Simulation summary

Task: estimate the r2SCAN result for tetragonal Bi2Cu2O2SeS (P4mm).
Answer: hole mass (in the ab plane) 0.89 m_e and hole mass (along c) 2.6 m_e

Q: What does r²SCAN+U give for tetragonal CrTiWO6 (P42nm)?
A: The hole mass (in the ab plane) is 2.4 m_e and the hole mass (along c) is 16 m_e.

Task: estimate the r2SCAN result for tetragonal ordered CuGa0.5Al0.5Se2 (I-4).
Answer: hole mass (in the ab plane) 0.96 m_e and hole mass (along c) 0.62 m_e

Q: What does r2SCAN give for trigonal Ba3ZnPu2O9 (P-3m1)?
A: The hole mass (in the ab plane) is 7.9 m_e.

Q: What does r²SCAN+rVV10 give for monoclinic Ra2OIF (C2/m)?
A: The hole mass (along b) is 1.8 m_e.

Task: estimate the r²SCAN+rVV10 result for monoclinic ZrSn2F8 (C2/m).
Answer: hole mass (along b) 1.4 m_e, hole mass (at 5° from the normal to the bc plane) 1.4 m_e and hole mass (at 5° from c) 4.3 m_e

Task: estimate the r2SCAN result for La6Ge2RuS14 (P3).
Answer: hole mass (in the ab plane) 32 m_e and hole mass (along c) 9.0 m_e

Q: What does r²SCAN+rVV10 give for orthorhombic K3InBi2 (Ibam)?
A: The hole mass (along c) is 1.7 m_e, the hole mass (along a) is 3.1 m_e and the hole mass (along b) is 4.0 m_e.